Simulation summary

r2SCAN with HSE06 band edges gives a substitutional nickel impurity at the lutetium site (NiLu) in B2BiLuO6 [R-3] (in the growth regime where the defect forms most readily) a formation energy in the 0 charge state with the Fermi level at the valence band maximum of 1.43 eV, a formation energy in the -1 charge state with the Fermi level at the valence band maximum of 2.60 eV, a formation energy in the -2 charge state with the Fermi level at the valence band maximum of 7.29 eV and a formation energy in the -3 charge state with the Fermi level at the valence band maximum of 11.32 eV.

r2SCAN+rVV10 predicts that BaBr8Ca2Ge [P2/m] has an energy above the convex hull of 66 meV atom⁻¹, an E_coh per atom of 3.74 eV per atom and a crystallographic density D_x of 3.81 g/cm^3.